Simulation summary

Task: estimate the r2SCAN+rVV10 result for Pt2Be3 (I4/mmm).
Answer: volume of the conventional unit cell 106.9 Å³ and number of formula units Z 2

Task: estimate the optB88-vdW result for Sn2ZrS4Te2 (P3m1).
Answer: volume of the unit cell 238.5 Å³ and number of atoms in the cell 9

Q: What does PET-OMat-S (machine-learned potential) give for TaNb3As2N2 (Pmm2)?
A: The unit-cell volume is 115.3 Å³ and the number of atoms in the cell is 8.

Task: estimate the PBE result for ScCo4Si (P-6m2).
Answer: cell volume (Z = 1) 77.83 Å³ and volume per atom 12.97 Å³